DFT results

| formula | symmetry | functional | spontaneous polarisation [μC/cm²] | switching barrier upper bound [meV/atom] | polar well depth upper bound [meV/atom] | ideal switching field upper bound [MV/cm] | non-polar reference's energy above the crystal [meV/atom] |
|---|---|---|---|---|---|---|---|
| BaP2SrZn | Cmc21, No. 36 | r2SCAN+rVV10 | 10.0 | 40.8 | 40.8 | 32.4 | 40.8 |
| Ca3Fe2O8Ti | P21, No. 4 | r2SCAN+U | 26.8 | 51.6 | 51.6 | 40.8 | 51.6 |